{"compound": "LiSrScF6", "space_group": "P312", "method": "r²SCAN", "formation energy [eV atom⁻¹]": -4.00}
{"compound": "Y3CdN (yttrium cadmium nitride)", "space_group": "Pm-3m", "method": "r²SCAN", "formation energy [eV atom⁻¹]": -1.00}
{"compound": "TaP (tantalum phosphide)", "space_group": "P-6m2", "method": "SCAN", "formation energy [eV atom⁻¹]": -0.93}
{"compound": "KSbO3", "space_group": "R-3", "method": "rev-vdW-DF2", "formation energy [eV atom⁻¹]": -1.71}
{"compound": "RbCdSb", "space_group": "P-6m2", "method": "r2SCAN+rVV10", "formation energy [eV atom⁻¹]": -0.48}
{"compound": "Cs2LaTe2Cl", "space_group": "P-3m1", "method": "r2SCAN+rVV10", "formation energy [eV atom⁻¹]": -1.94}
{"compound": "YNi6B4 (yttrium nickel boride)", "space_group": "P-6m2", "method": "r²SCAN", "formation energy [eV atom⁻¹]": -0.34}
{"compound": "Y-Mo-Ga compound YMo2Ga4", "space_group": "I4/mmm", "method": "r²SCAN", "formation energy [eV atom⁻¹]": -0.41}
{"compound": "Ru2GeSi", "space_group": "Fm-3m", "method": "r²SCAN", "formation energy [eV atom⁻¹]": -0.40}
{"compound": "B2 cobalt aluminide", "space_group": "Pm-3m", "method": "r²SCAN", "formation energy [eV atom⁻¹]": -0.55, "experiment": "formation enthalpy -26.4 kcal/mol (CsCl type)"}
{"compound": "HgMoTe (mercury molybdenum telluride)", "space_group": "Fmmm", "method": "r2SCAN+rVV10", "formation energy [eV atom⁻¹]": -0.16}
{"compound": "WTe2", "system": "sheet", "method": "MACE-MPA-0 (machine-learned potential)", "remark": "doubtful: it includes the strain energy of another functional's geometry", "formation energy [eV atom⁻¹]": -0.12}
{"compound": "LaSeF (lanthanum fluoride selenide)", "space_group": "P63/mmc", "method": "r2SCAN+rVV10", "formation energy [eV atom⁻¹]": -3.38}
{"compound": "YRhIrSi2 (yttrium rhodium iridium silicide)", "space_group": "P4/nmm", "method": "r²SCAN", "formation energy [eV atom⁻¹]": -1.15}
{"compound": "CsZnAlS3 (cesium zinc aluminum sulfide)", "space_group": "Amm2", "method": "r²SCAN", "formation energy [eV atom⁻¹]": -1.31}
{"compound": "β-NaFeO2-type lithium thiogallate", "method": "r²SCAN", "formation energy [eV atom⁻¹]": -1.19}
{"compound": "TaFe3B2 (tantalum iron boride)", "space_group": "P6/mmm", "method": "GGA-PBE", "formation energy [eV atom⁻¹]": -0.37}
{"compound": "CsNbBr6 (cesium hexabromoniobate(V))", "space_group": "C2/c", "method": "r2SCAN+rVV10", "formation energy [eV atom⁻¹]": -1.33}
{"compound": "Na2NiH6", "space_group": "Fm-3m", "method": "r²SCAN", "formation energy [eV atom⁻¹]": -0.25}
{"compound": "Mg3Pd2AuH3 (magnesium palladium gold hydride)", "space_group": "P4/mmm", "method": "r²SCAN", "formation energy [eV atom⁻¹]": -0.38}
{"compound": "oldhamite (calcium sulfide)", "method": "r²SCAN", "formation energy [eV atom⁻¹]": -2.46, "experiment": "formation enthalpy -482 kJ/mol (cubic)"}
{"compound": "Cs2BaCdSb2 (cesium barium cadmium antimonide)", "space_group": "Pmc21", "method": "r2SCAN+rVV10", "formation energy [eV atom⁻¹]": -0.79}
{"compound": "EuCl9 (europium chloride)", "space_group": "P1", "method": "r2SCAN+rVV10", "formation energy [eV atom⁻¹]": -1.02}
{"compound": "RuSbS", "space_group": "P21/c", "method": "r²SCAN", "formation energy [eV atom⁻¹]": -0.54}
{"compound": "ordered Mg0.5Cd0.5Se", "space_group": "R-3m", "method": "TPSS", "remark": "doubtful: it includes the strain energy of another functional's geometry", "formation energy [eV atom⁻¹]": -0.92}
{"compound": "K6Na5Al3H18", "space_group": "Cmmm", "method": "r²SCAN", "formation energy [eV atom⁻¹]": -0.25}
{"compound": "Zr-Zn compound ZrZn3", "space_group": "P63/mmc", "method": "GGA-PBEsol", "formation energy [eV atom⁻¹]": -0.30}
{"compound": "ordered Zr0.75Ti0.25N", "space_group": "Pm-3m", "method": "PET-OMAD-S (machine-learned potential)", "formation energy [eV atom⁻¹]": -1.92}
{"compound": "LuAlF6 (lutetium aluminum fluoride)", "space_group": "I4/m", "method": "r²SCAN", "formation energy [eV atom⁻¹]": -4.10}
{"compound": "Zn4Al6S13", "space_group": "I-43m", "method": "r2SCANh", "formation energy [eV atom⁻¹]": -1.09}
{"compound": "NiGaSi (nickel gallium silicide)", "space_group": "F-43m", "method": "r²SCAN", "formation energy [eV atom⁻¹]": -0.35}
{"compound": "chalcopyrite zinc tin nitride", "method": "r²SCAN", "formation energy [eV atom⁻¹]": -0.08}